orthorhombic SnPbSi2O8 [Pmmm] by PBE -> unit cell volume 131.5 Å³, number of formula units Z 1
monoclinic Ge3S4Te2 [C2/m] by HSE06+D3(BJ) -> unit-cell volume 407.1 Å³, number of formula units Z 2